Calculations on RbLiNpBr6 (P-31c) with r2SCAN+U yield a site moments (Np) of 2.99 μB.